Computed values

r2SCAN+rVV10 gives PdIn2GeTe5 in P31m a cell volume V of 1678 Å³, a number of atoms in the cell of 54 and a volume per atom of 31.07 Å³.
LDA predicts that Sr2SbBr in I41/amd has a volume of the unit cell (16 atoms) of 534.4 Å³.
r2SCAN+D3(BJ) predicts that LuScH2ClI3 in P3m1 has a unit cell volume (Z = 2) of 365.0 Å³ and a volume per atom of 22.81 Å³.
r²SCAN predicts that Co4Ni in R-3m has a cell volume (hexagonal axes, Z = 3) of 159.9 Å³.
optB88-vdW predicts that zinc-blende GaN in F-43m has a conventional cell volume of 93.76 Å³ and a number of atoms in the cell of 8.
r²SCAN predicts that CoPd2Se2 in Ibam has a unit-cell volume (20 atoms) of 320.2 Å³.
r2SCAN+D4 predicts that C6Al2Cl10N2S4 in P-1 has a volume of the unit cell of 527.9 Å³ and a number of formula units Z of 1.
LAK gives W10O29 in P2/m a conventional cell volume (78 atoms) of 1096 Å³.